Simulation summary

r²SCAN run on tetragonal Y2RuPtC in P4/mmm, No. 123 finished: interband ε2 (3 eV) = 10, interband ε2 (5 eV) = 6.9
r²SCAN run on monoclinic Y6GeAs2Se3 in C2/m, No. 12 finished: interband ε2 (3 eV) = 7.2, interband ε2 (5 eV) = 7.6
r²SCAN run on orthorhombic LaRu2GeN in Cmcm, No. 63 finished: interband ε2 (3 eV) = 14, interband ε2 (5 eV) = 7.1
r²SCAN run on Sr3Ni2Sn3 in C2/m finished: interband ε2 (0.5 eV) = 67, interband ε2 (0.75 eV) = 40, interband ε2 (1 eV) = 28, interband ε2 (1.25 eV) = 24, interband ε2 (1.5 eV) = 16, interband ε2 (2 eV) = 11
r²SCAN run on PtGeTe in Pmn21 finished: interband ε2 (3 eV) = 24, interband ε2 (5 eV) = 9.5
r²SCAN run on tetragonal Y2RhIr3P4 in P-4m2, No. 115 finished: interband ε2 (3 eV) = 13, interband ε2 (5 eV) = 8.7
r²SCAN run on monoclinic SrCa8Ir2 in C2/m, No. 12 finished: interband ε2 (0.5 eV) = 72, interband ε2 (0.75 eV) = 43, interband ε2 (1 eV) = 29, interband ε2 (1.25 eV) = 17, interband ε2 (1.5 eV) = 12, interband ε2 (2 eV) = 8.7
r²SCAN run on orthorhombic V2Zn in Fmmm, No. 69 finished: interband ε2 (0.5 eV) = 57, interband ε2 (0.75 eV) = 58, interband ε2 (1 eV) = 31, interband ε2 (1.25 eV) = 26, interband ε2 (1.5 eV) = 30, interband ε2 (2 eV) = 22
r²SCAN run on tetragonal La2Ir4AsP3 in P-4m2, No. 115 finished: interband ε2 (3 eV) = 13, interband ε2 (5 eV) = 9.8
r²SCAN run on orthorhombic TiTa4B6 in Cmmm, No. 65 finished: interband ε2 (0.5 eV) = 59, interband ε2 (0.75 eV) = 46, interband ε2 (1 eV) = 36, interband ε2 (1.25 eV) = 32, interband ε2 (1.5 eV) = 27, interband ε2 (2 eV) = 20
r²SCAN run on orthorhombic LiAg3Cl6 in Cmmm, No. 65 finished: interband ε2 (0.5 eV) = 31, interband ε2 (0.75 eV) = 16, interband ε2 (1 eV) = 7.2, interband ε2 (1.25 eV) = 2.3, interband ε2 (1.5 eV) = 0.82, interband ε2 (2 eV) = 2.3
r²SCAN run on tetragonal Hf2Ga in I4/mcm, No. 140 finished: interband ε2 (3 eV) = 15, interband ε2 (5 eV) = 7.4
r²SCAN run on monoclinic La8NiGa2 in C2/m, No. 12 finished: interband ε2 (0.5 eV) = 93, interband ε2 (0.75 eV) = 60, interband ε2 (1 eV) = 46, interband ε2 (1.25 eV) = 42, interband ε2 (1.5 eV) = 34, interband ε2 (2 eV) = 26
r²SCAN run on cubic Ti3Ga2N in P4_132, No. 213 finished: interband ε2 (3 eV) = 14, interband ε2 (5 eV) = 13
r²SCAN run on TaIr in Pmma finished: interband ε2 (0.5 eV) = 98, interband ε2 (0.75 eV) = 68, interband ε2 (1 eV) = 36, interband ε2 (1.25 eV) = 25, interband ε2 (1.5 eV) = 19, interband ε2 (2 eV) = 21
r²SCAN run on CaPt6B3 in Cm finished: interband ε2 (3 eV) = 13, interband ε2 (5 eV) = 8.2